Computed values

Crystal  Space group  Case  Theory  Remark  Result
copper aluminum tin sulfide (CuAlSnS4)  Imma, No. 74  -  r2SCAN+SOC  The undoped crystal's own electrons and holes change the coefficient by 10 μV/K or more up to 10¹⁸ per cm³ at 600 K and up to 10¹⁹ at 900 K, and the second set's often at heavier doping and lower temperature too. Those values, of which some even have their sign reversed, hang on the gap, and on giving electrons and holes the same relaxation time. r2SCAN usually makes a gap too narrow. HSE06 gives these bands a gap of 1.46 eV  intrinsic Seebeck coefficient along the a axis at 600 K -150 μV/K; intrinsic Seebeck coefficient along the a axis at 900 K -178 μV/K; thermopower S (undoped, b direction, 600 K) -213 μV/K; thermopower S (undoped, b direction, 900 K) -203 μV/K; thermoelectric power of the undoped crystal parallel to the c axis at 600 K -189 μV/K; thermoelectric power of the undoped crystal parallel to the c axis at 900 K -196 μV/K
Ca5Zn2Bi intermetallic  I4/mcm, No. 140  -  DFT-r2SCAN  -  E_form -0.46 eV atom⁻¹
pentavanadium trisilicide  I4/mcm, No. 140  neutral vacancy on the vanadium sublattice (v(V)), Wyckoff 16k, frac. coords. 0.07 0.22 0, μ_V at the V-rich limit  DFT-r2SCAN  -  formation energy of the unrelaxed defect 3.23 eV; change in total magnetic moment 0.0 μB
Nb2W5 intermetallic  R-3m, No. 166  -  DFT-PBEsol  -  bulk modulus 280 GPa
ordered AgBSTe0.5Se0.5  C2, No. 5  -  DFT-PBEsol  -  hole effective mass (harmonic mean over directions) 0.462 m₀; arithmetic mean of the Voigt and Reuss shear moduli 27.94 GPa; VRH Young's modulus 75.08 GPa; polycrystalline Poisson's ratio ν (Hill average) 0.344; polycrystalline longitudinal sound velocity 4.457 km s⁻¹
bismuth zinc indium oxide (BiZnIn2O6)  R3, No. 146  -  DFT-r2SCAN  -  C11 260 GPa; C12 142 GPa; C13 106 GPa; C33 192 GPa; C44 50.0 GPa; C14 7.6 GPa
strontium germanate  P-1, No. 2  Ge–Sr exchange defect, charge: 0  DFT-r2SCAN  -  formation energy of a pair of neighbouring anti-site defects 4.28 eV
CH8BeF4LiNO  P2_1/c, No. 14  -  r2SCAN+rVV10  -  average QTAIM atomic volume of Li 2.9 Å³; average QTAIM atomic volume of Be 1.3 Å³; average QTAIM atomic volume of C 9.8 Å³; average QTAIM atomic volume of O 20.3 Å³; average QTAIM atomic volume of N 12.3 Å³; average QTAIM atomic volume of H 3.9 Å³
barium yttrium iron oxide (BaYFe2O5)  P4/mmm, No. 123  -  DFT-HSE06  -  computed band-gap energy 1.63 eV
K3NbO(HF2)F5  C2/c  -  DFT-r2SCAN  -  density 2.88 g/cm3
GeSiB7As7  Pmm2, No. 25  temperature: 300  DFT-r2SCAN  -  κ_L along c at room temperature (r2SCAN-BTE) 101.71 W/(m K); r2SCAN gain in phonon thermal conductivity at room temperature with all elements monoisotopic 18.1 %
Mg4Pd15Cu  P4/mmm  -  DFT-r2SCAN  -  mean atomic volume 15.0 Å³/atom
nickel aluminum germanide (NiAl3Ge3)  R3m, No. 160  -  DFT-r2SCAN  -  net spin moment 0.00 μB per atom
SrSi6N8  Imm2  at 600 K  DFT-r2SCAN  -  phonon thermal conductivity along the a axis 6.5 W/(m K); lattice thermal conductivity κ_l in the b direction 6.3 W/(m K); phonon thermal conductivity parallel to c 9.1 W/(m K)
As2P  C2/m  -  r2SCAN+SOC  -  VB spin splitting 0.00 meV; valence-band spin-splitting strength α_v 0.00 eV Å; conduction band spin-splitting energy 0.00 meV; linear spin-splitting coefficient of the conduction band 0.00 eV Å
zirconium ruthenium aluminum carbide (Zr4RuAlC2)  P-6m2, No. 187  -  DFT-PBEsol  -  mean atomic volume 16.1 Å³/atom